Calculated properties

ε-CW2 by r²SCAN → root-mean-square displacement of W along one axis at 0 K 0.027 Å, root-mean-square displacement of C along one axis at 0 K 0.049 Å
tetragonal SeTl by r2SCAN+rVV10 → root-mean-square displacement of Tl along one axis at 0 K 0.046 Å, root-mean-square displacement of Se along one axis at 0 K 0.049 Å
Ca2H6Os in Fm-3m by r²SCAN → root-mean-square displacement of Ca along one axis at 0 K 0.049 Å, root-mean-square displacement of Os along one axis at 0 K 0.030 Å, root-mean-square displacement of H along one axis at 0 K 0.139 Å
As2Na2OTi2 in I4/mmm by r²SCAN → root-mean-square displacement of Na along one axis at 0 K 0.070 Å, root-mean-square displacement of Ti along one axis at 0 K 0.045 Å, root-mean-square displacement of As along one axis at 0 K 0.041 Å, root-mean-square displacement of O along one axis at 0 K 0.057 Å
Ba2BiCmO6 in P21/c by r²SCAN → root-mean-square displacement of Ba along one axis at 0 K 0.039 Å, root-mean-square displacement of Bi along one axis at 0 K 0.026 Å, 1D u_rms(Cm) at 0 K 0.027 Å, root-mean-square displacement of O along one axis at 0 K 0.067 Å
CrMgO4 in Cmcm by r²SCAN → root-mean-square displacement of Mg along one axis at 0 K 0.053 Å, root-mean-square displacement of Cr along one axis at 0 K 0.038 Å, root-mean-square displacement of O along one axis at 0 K 0.059 Å
EuFMoO4 in P21/c by r²SCAN → root-mean-square displacement of Eu along one axis at 0 K 0.033 Å, root-mean-square displacement of Mo along one axis at 0 K 0.035 Å, root-mean-square displacement of O along one axis at 0 K 0.063 Å, root-mean-square displacement of F along one axis at 0 K 0.065 Å
NiO4S in P21/m by r2SCAN+U+rVV10 → root-mean-square displacement of Ni along one axis at 0 K 0.044 Å, root-mean-square displacement of S along one axis at 0 K 0.041 Å, root-mean-square displacement of O along one axis at 0 K 0.058 Å
Ca4Nb2O9 in P21/c by r²SCAN → root-mean-square displacement of Ca along one axis at 0 K 0.049 Å, root-mean-square displacement of Nb along one axis at 0 K 0.033 Å, root-mean-square displacement of O along one axis at 0 K 0.059 Å
Cl4CuRb2 in Cmce by r2SCAN+rVV10 → root-mean-square displacement of Rb along one axis at 0 K 0.056 Å, root-mean-square displacement of Cu along one axis at 0 K 0.050 Å, root-mean-square displacement of Cl along one axis at 0 K 0.064 Å
NaNbO2 in P63/mmc by r²SCAN → root-mean-square displacement of Na along one axis at 0 K 0.056 Å, root-mean-square displacement of Nb along one axis at 0 K 0.028 Å, root-mean-square displacement of O along one axis at 0 K 0.050 Å
F4OV2 in C2/c by r2SCAN+U → root-mean-square displacement of V along one axis at 0 K 0.039 Å, root-mean-square displacement of O along one axis at 0 K 0.059 Å, root-mean-square displacement of F along one axis at 0 K 0.060 Å
Na2ZnPt2O6 in C2/m by r²SCAN → root-mean-square displacement of Na along one axis at 0 K 0.064 Å, root-mean-square displacement of Zn along one axis at 0 K 0.042 Å, root-mean-square displacement of Pt along one axis at 0 K 0.026 Å, root-mean-square displacement of O along one axis at 0 K 0.052 Å
HgS4Zn3 in P-43m by r²SCAN → root-mean-square displacement of Hg along one axis at 0 K 0.043 Å, root-mean-square displacement of Zn along one axis at 0 K 0.048 Å, root-mean-square displacement of S along one axis at 0 K 0.050 Å
B7BrCr3O13 in F-43c by r2SCAN+U → root-mean-square displacement of Cr along one axis at 0 K 0.043 Å, root-mean-square displacement of B along one axis at 0 K 0.050 Å, root-mean-square displacement of O along one axis at 0 K 0.048 Å, root-mean-square displacement of Br along one axis at 0 K 0.048 Å
inverse spinel In2NiS4 in Imma by r²SCAN → root-mean-square displacement of Ni along one axis at 0 K 0.046 Å, root-mean-square displacement of In along one axis at 0 K 0.039 Å, root-mean-square displacement of S along one axis at 0 K 0.050 Å
galena (PbS) in Fm-3m by r2SCAN+rVV10 → root-mean-square displacement of Pb along one axis at 0 K 0.039 Å, root-mean-square displacement of S along one axis at 0 K 0.060 Å
CdS in P63mc by r2SCAN+rVV10 → root-mean-square displacement of Cd along one axis at 0 K 0.047 Å, root-mean-square displacement of S along one axis at 0 K 0.054 Å
half-Heusler MgPdSb in F-43m by r²SCAN → root-mean-square displacement of Mg along one axis at 0 K 0.060 Å, root-mean-square displacement of Pd along one axis at 0 K 0.040 Å, root-mean-square displacement of Sb along one axis at 0 K 0.036 Å
TlGeI3 in Pnma by r2SCAN+rVV10 → root-mean-square displacement of Tl along one axis at 0 K 0.053 Å, root-mean-square displacement of Ge along one axis at 0 K 0.055 Å, root-mean-square displacement of I along one axis at 0 K 0.048 Å
Cu3Nb2O8 in P-1 by r²SCAN → root-mean-square displacement of Cu along one axis at 0 K 0.042 Å, root-mean-square displacement of Nb along one axis at 0 K 0.033 Å, root-mean-square displacement of O along one axis at 0 K 0.056 Å
FeTh2Se5 in C2/c by r²SCAN → root-mean-square displacement of Fe along one axis at 0 K 0.053 Å, root-mean-square displacement of Th along one axis at 0 K 0.032 Å, root-mean-square displacement of Se along one axis at 0 K 0.043 Å
Cu3NbS2Te2 in Cmm2 by r²SCAN → root-mean-square displacement of Cu along one axis at 0 K 0.050 Å, root-mean-square displacement of Nb along one axis at 0 K 0.035 Å, root-mean-square displacement of Te along one axis at 0 K 0.039 Å, root-mean-square displacement of S along one axis at 0 K 0.051 Å
MgCdSe2 in Pmc21 by r2SCAN+rVV10 → root-mean-square displacement of Mg along one axis at 0 K 0.062 Å, root-mean-square displacement of Cd along one axis at 0 K 0.048 Å, root-mean-square displacement of Se along one axis at 0 K 0.047 Å
Na3CrCl6 in P-31c by r2SCAN+U → root-mean-square displacement of Na along one axis at 0 K 0.075 Å, root-mean-square displacement of Cr along one axis at 0 K 0.048 Å, root-mean-square displacement of Cl along one axis at 0 K 0.064 Å
BaRuCl6 in C2/c by r2SCAN+rVV10 → root-mean-square displacement of Ba along one axis at 0 K 0.044 Å, root-mean-square displacement of Ru along one axis at 0 K 0.041 Å, root-mean-square displacement of Cl along one axis at 0 K 0.062 Å
CdInPS in R3m by r2SCAN+rVV10 → root-mean-square displacement of Cd along one axis at 0 K 0.046 Å, root-mean-square displacement of In along one axis at 0 K 0.041 Å, root-mean-square displacement of P along one axis at 0 K 0.050 Å, root-mean-square displacement of S along one axis at 0 K 0.053 Å
Th3P4-type As4Th3 by r2SCAN+rVV10 → root-mean-square displacement of Th along one axis at 0 K 0.029 Å, root-mean-square displacement of As along one axis at 0 K 0.040 Å
Bi2F12Zn in P-1 by r2SCAN+rVV10 → root-mean-square displacement of Bi along one axis at 0 K 0.034 Å, root-mean-square displacement of Zn along one axis at 0 K 0.045 Å, root-mean-square displacement of F along one axis at 0 K 0.068 Å
Nd4Cu2O7 in C2/m by r²SCAN → root-mean-square displacement of Nd along one axis at 0 K 0.032 Å, root-mean-square displacement of Cu along one axis at 0 K 0.047 Å, root-mean-square displacement of O along one axis at 0 K 0.059 Å
AgAuIn2O4 in P-6m2 by r²SCAN → root-mean-square displacement of Ag along one axis at 0 K 0.046 Å, root-mean-square displacement of Au along one axis at 0 K 0.035 Å, root-mean-square displacement of In along one axis at 0 K 0.034 Å, root-mean-square displacement of O along one axis at 0 K 0.053 Å
O8Sn3Zn2 in C2/m by r²SCAN → root-mean-square displacement of Zn along one axis at 0 K 0.041 Å, root-mean-square displacement of Sn along one axis at 0 K 0.032 Å, root-mean-square displacement of O along one axis at 0 K 0.053 Å